Computed values

| crystal | symmetry | theory | result |
|---|---|---|---|
| NaZn₂GaTe₄ | No. 121 | r2SCANh | cell volume 497.6 Å³; number of formula units Z 2 |
| Li₁₃Pb₃ | No. 166 | DFT-r2SCAN | cell volume (hexagonal axes) 912.5 Å³; number of atoms in the cell 48; volume per atom 19.01 Å³ |
| Ca₃MoO₅ | No. 194 | DFT-r2SCAN | cell volume 254.9 Å³; number of atoms in the cell 18 |
| K3GdAs2S8 | C2/c | r2SCAN+rVV10 | cell volume 1502 Å³; number of formula units Z 4 |
| Sc₆CO₂N₂ | No. 12 | DFT-r2SCAN | cell volume 278.5 Å³; number of atoms in the cell 22 |
| calcium copper arsenate hydroxide | No. 19 | DFT-r2SCAN | cell volume (36 atoms) 397.4 Å³; volume per atom 11.04 Å³ |
| YSi₂TaO₈ | No. 119 | PET-OMAD-S (machine-learned potential) | cell volume (24 atoms) 264.0 Å³ |
| GeClF | No. 62 | r2SCAN+D4 | cell volume (Z = 4) 250.6 Å³ |
| monoclinic zirconia | No. 14 | HSE06+D3 | cell volume 136.9 Å³; number of formula units Z 4; volume per atom 11.41 Å³ |
| CoAg2Sn4 | C2/m | DFT-PBEsol | cell volume 287.7 Å³; number of formula units Z 2 |
| HfZrGe₂O₈ | No. 111 | DFT-r2SCAN | cell volume 126.9 Å³; number of formula units Z 1; volume per atom 10.57 Å³ |
| Ta3MoN4 | P-6m2 | DFT-PBE | cell volume 85.92 Å³; number of atoms in the cell 8 |
| Hg₂PBr | No. 160 | DFT-PBEsol | cell volume (hexagonal axes) 352.8 Å³; number of formula units Z 3 |
| V₃AsTe₃ | No. 176 | r2SCAN+rVV10 | cell volume (Z = 2) 330.3 Å³; volume per atom 23.59 Å³ |
| Sr₂Mg₂SiGe | No. 99 | DFT-r2SCAN | cell volume 155.9 Å³; number of atoms in the cell 6 |
| CuMg2GaTe4 | I-42m | vdW-DF-cx | cell volume (Z = 2) 491.5 Å³ |
| Ta₂Nb₂AsP₃ | No. 25 | DFT-HSE06 | cell volume 128.1 Å³; number of formula units Z 1 |
| BaFe₂Ta₂O₉ | No. 139 | PBE+U | cell volume (28 atoms) 409.9 Å³ |
| Cr | Im-3m | DFT-r2SCAN | cell volume 25.98 Å³; number of atoms in the cell 2 |
| Ag₆Cd | No. 148 | DFT-r2SCAN | cell volume (hexagonal axes, 21 atoms) 373.4 Å³ |
| Li6Ba4TaNbN8 | C2 | DFT-r2SCAN | cell volume 616.0 Å³; number of formula units Z 2 |
| NaTiWO4 | P3m1 | r2SCAN+D3(BJ) | cell volume 75.04 Å³; number of atoms in the cell 7 |
| Ni2In | Fd-3m | DFT-PBEsol | cell volume (24 atoms) 322.4 Å³ |
| HfNbSi2 | I4/mmm | DFT-r2SCAN | cell volume (16 atoms) 271.5 Å³ |